{"compound": "strontium palladium indium silicide SrPd2InSi", "space_group": "No. 129", "method": "r2SCAN", "volume [A^3/atom]": 20.6}
{"compound": "Zn3In2O6", "space_group": "R3m", "system": "+1.5% biaxial strain in the (0001) plane", "method": "LDA", "strain energy [meV per atom]": 5.070, "mean in-plane stress σ_∥ (positive = tensile) [GPa]": 4.222}
{"compound": "cubic perovskite CsYbF3", "system": "electron carriers", "method": "HSE06+SOC", "Seebeck coefficient S at T = 300 K and doping concentration 1e+18 cm⁻³ [uV/K]": -386, "Seebeck coefficient S at T = 300 K and doping concentration 1e+19 cm⁻³ [uV/K]": -197, "Seebeck coefficient S at T = 300 K and doping concentration 1e+20 cm⁻³ [uV/K]": -60}
{"compound": "a-Ni–Ir–Ta (52 at.% Ni, 39 at.% Ir and 9 at.% Ta)", "method": "r2SCAN", "remark": "a learned potential made the glass; some cells are partly ordered; this method failed its lab check", "combined electronic and vibrational thermal conductivity at 600 K [W m-1 K-1]": 15.4}